Computed values

When rhombohedral As3In5P2 (space group R3m, rhombohedral) is calculated with PBE+D3, the volume of the conventional unit cell (hexagonal axes) is 840.1 Å³ and the number of atoms in the cell is 30. We ran r²SCAN on double perovskite Ba2LiO6Re and found that its cell volume is 536.0 Å³ and its number of formula units Z is 4. When rocksalt BrK (space group Fm-3m, cubic) is calculated with GGA-PBE, the unit cell volume (Z = 4) is 301.1 Å³. We ran LDA on cubic As2Pd (space group Pa-3, cubic) and found that its volume of the conventional unit cell (Z = 4) is 209.6 Å³ and its volume per atom is 17.47 Å³.